{"compound": "RbCr3S3", "space_group": "P63/m", "method": "DFT (r2SCAN)", "remark": "without LO-TO splitting", "highest zone-center phonon [cm-1]": 340}
{"compound": "pyrite-type GeN2", "system": "-1% uniaxial strain along [111]", "method": "DFT (r2SCAN)", "remark": "doubtful", "electron effective mass [m_e]": 0.52}